{"formula": "Mo₃Se₂S₄", "sg": "P3m1", "xc": "r²SCAN", "NLO coefficient d_powder [pm/V]": 4.54, "largest second-harmonic generation d coefficient for all-parallel polarisations [pm/V]": 8.39, "nonlinear optical Miller delta δM [pm/V]": 0.004}
{"formula": "AlInP₂", "sg": "I4̄2d", "case": "(110) facet, terminated by P over InAl, from the bulk band edges", "xc": "r²SCAN", "CBM depth below vacuum [eV]": 3.71}
{"formula": "InSiTe₃", "sg": "P3̄1m", "case": "isolated sheet, layer number N = 1", "xc": "r2SCAN+D3(BJ)", "cleavage energy Ecl [J/m²]": 0.28}
{"formula": "Mg2V2O7", "sg": "P-1", "case": "(-112) surface", "xc": "r²SCAN", "E_surf [J/m²]": 0.66}
{"formula": "CoFeCrGe", "sg": "Imm2", "xc": "r²SCAN", "bulk modulus B0 [GPa]": 168}
{"formula": "FeRaAtO₆", "sg": "P312", "xc": "r2SCAN+U", "magnitude of the Fe spin magnetic moment with spin-orbit coupling [Bohr magnetons]": 4.00}
{"formula": "kesterite-type copper zinc germanium sulfide", "xc": "r²SCAN", "temperature derivative of thermal pressure in the a direction at 300 K [MPa/K]": 2.5, "thermal pressure coefficient along the b axis at 300 K [MPa/K]": 2.5, "thermal pressure coefficient along the c axis at 300 K [MPa/K]": 2.3}
{"formula": "Zr₈Sc₂O₁₉", "sg": "P4̄m2", "xc": "r²SCAN", "remark": "without LO-TO splitting", "highest Γ-point phonon frequency [cm⁻¹]": 701}
{"formula": "Sn₂TiO₆", "sg": "P3̄1c", "xc": "MACE-MPA-0 (machine-learned potential)", "ΔEf [eV atom⁻¹]": -2.18}
{"formula": "Mo₄S₅Se₂Te", "sg": "Pm", "xc": "r2SCAN+D3(BJ)-ATM+SOC", "average volume per atom [Å³ per atom]": 19.9}
{"formula": "V₅Ge", "sg": "Cmmm", "xc": "r²SCAN", "net magnetization [Bohr magnetons per atom]": 0.00}
{"formula": "NiLaSb", "sg": "F4̄3m", "case": "(100) facet, terminated by Ni over LaSb, from the bulk band edges", "xc": "r²SCAN", "CBM depth below vacuum [eV]": 3.35}
{"formula": "RhRuMnSi", "sg": "F4̄3m", "xc": "r²SCAN", "ε2^inter(3 eV)": 18, "ε2^inter(5 eV)": 9.7}
{"formula": "iron monoboride", "sg": "Cmcm", "xc": "MACE-MPA-0 (machine-learned potential)", "remark": "without LO-TO splitting", "highest Γ-point phonon frequency [cm⁻¹]": 717}
{"formula": "SrLa2As3", "sg": "P-3m1", "xc": "r2SCAN+rVV10", "wavelength of the dip in reflectivity [nm]": 550, "minimum reflectance of the dip [%]": 21}
{"formula": "FeCr₃P₄", "sg": "Pm", "xc": "r2SCAN + SOC", "spin contribution to the magnetization [T]": 0.26}
{"formula": "orthoferrite ytterbium ferrite", "xc": "B3LYP", "low-frequency dielectric constant": 37.1}
{"formula": "NpPa₃Li₄Se₈", "sg": "R3̄m", "xc": "r²SCAN", "computed band gap in the presence of spin-orbit coupling [eV]": 0.00}
{"formula": "BaSiClF₅", "sg": "I4mm", "xc": "PBEsol", "average high-frequency dielectric constant": 2.029, "n∞ (orientational average)": 1.425, "optical anisotropy Δn (ne − no)": 0.076}
{"formula": "Y5Al2Te", "sg": "I4/mcm", "xc": "r²SCAN", "ΔEf [eV atom⁻¹]": -0.62}
{"formula": "Nb₂Hf₂CN", "sg": "Cmmm", "xc": "PET-OMAD-S (machine-learned potential)", "ΔEf [eV atom⁻¹]": -0.90}
{"formula": "KTcCl3", "sg": "C2/c", "xc": "r2SCAN+rVV10", "band gap pressure coefficient [meV/GPa]": -81.3, "computed derivative of the band gap with respect to ln V [eV]": 1.68, "computed logarithmic volume derivative of the minimum direct bandgap [eV]": 1.68, "K [GPa]": 20.7}
{"formula": "Ga₄Cu₈Mn₂TiZr", "sg": "I4/mmm", "xc": "r²SCAN", "average volume per atom [Å³ per atom]": 13.6}
{"formula": "Sc2ZrTaReOs3", "sg": "Pmm2", "case": "(112) surface", "xc": "r²SCAN", "E_surf [J/m²]": 2.63}